Rb3Au3Cl8 [#15] by r²SCAN => r2SCAN-calculated gap in the absence of spin-orbit effects 0.58 eV
HfNi6Ga [#123] by r²SCAN => log-log slope of magnetic moment versus volume 1.61, inverse volume compressibility 201 GPa
HfZrSe6 [#6] by r2SCAN+rVV10 => in-plane electron mass 0.27 m_0, electron DOS mass mde 1.7 m_0, effective conduction band density of states (300 K) 5.7e+19 cm^-3, energy difference between the first and second conduction bands 0.18 eV, hole effective mass 0.66 m_0, intralayer hole effective mass 0.48 m_0
cubic magnesium oxide (100)/cubic zinc aluminate (100) heterointerface by r2SCAN+rVV10 with HSE06 band edges => valence band step from ZnAl2O4 to MgO 1.63 eV, conduction band step from ZnAl2O4 to MgO 2.28 eV